First-principles data

r²SCAN run on Mn2Co3Al in P63/mmc finished: cell volume V (Z = 2) = 152.8 Å³